Computed values

Ni₃O(OH)₄ [P3̄m1]
functional: r2SCAN+DMFT at 600 K with no U on the anions, paramagnetic, at long wavelengths
n(ω→0) from DMFT: 1.77

Ni₅O₄(O₂) [R3̄m], double counting: following, bands: r2scan, kelvin: 600, wavelength: 633
functional: r2SCAN+DMFT at 600 K with no U on the anions, paramagnetic, at long wavelengths
n(ω→0) from DMFT: 2.04